Computed values

r2SCAN+rVV10 run on rock salt AlN finished: unit-cell volume (8 atoms) = 65.36 Å³, volume per atom = 8.170 Å³